{"formula": "Hf7CrZn4N4", "sg": "Cm, no. 8", "xc": "MACE-MPA-0 (machine-learned potential)", "unit cell volume [Å³]": 484.5, "number of atoms in the cell": 32, "volume per atom [Å³]": 15.14}
{"formula": "BeCu2Br2Cl2", "sg": "Fmm2, no. 42", "xc": "BEEF-vdW", "unit cell volume (28 atoms) [Å³]": 658.2}
{"formula": "wurtzite CdSe", "sg": "P6_3mc, no. 186", "xc": "PET-MAD-S 1.6 (machine-learned potential)", "unit cell volume [Å³]": 115.4, "number of formula units Z": 2}
{"formula": "PbSn4Se5", "sg": "C2/m, no. 12", "xc": "GGA-PBEsol", "unit cell volume [Å³]": 534.2, "number of atoms in the cell": 20, "volume per atom [Å³]": 26.71}
{"formula": "MnCo3", "sg": "Cmcm, no. 63", "xc": "r2SCAN meta-GGA", "unit cell volume (16 atoms) [Å³]": 184.5, "volume per atom [Å³]": 11.53}
{"formula": "MgCd2ZnTe4", "sg": "R3m, no. 160", "xc": "GGA-PBEsol", "unit cell volume (hexagonal axes, 24 atoms) [Å³]": 776.9, "volume per atom [Å³]": 32.37}
{"formula": "Al3NP2", "sg": "P3m1, no. 156", "xc": "DFT-LDA", "unit cell volume [Å³]": 98.62, "number of atoms in the cell": 6}
{"formula": "coloradoite (HgTe)", "xc": "RPBE+U+SOC", "unit cell volume (Z = 4) [Å³]": 307.4}